{"compound": "AgScZrS4", "space_group": "Imma", "method": "DFT-r2SCAN", "phonon contribution to the entropy (T = 50 K) [J/(mol K)]": 23.8, "phonon contribution to the entropy (T = 100 K) [J/(mol K)]": 70.0, "phonon contribution to the entropy (T = 200 K) [J/(mol K)]": 153.3, "phonon contribution to the entropy (T = 298 K) [J/(mol K)]": 214.2, "phonon contribution to the entropy (T = 600 K) [J/(mol K)]": 330.4, "phonon contribution to the entropy (T = 1000 K) [J/(mol K)]": 417.9}